r2SCAN+rVV10 with HSE06 band edges gives FeAl6 (100) on an YF3 (010) substrate (remark: this method failed a lab check: a barrier's change between two metals on one substrate) an n-type Schottky barrier height of 2.39 eV and a p-type Schottky barrier height of 7.92 eV.